DFT results

r²SCAN run on Zr8C4ON3 in R-3m finished: unit cell volume (hexagonal axes) = 603.8 Å³, number of formula units Z = 3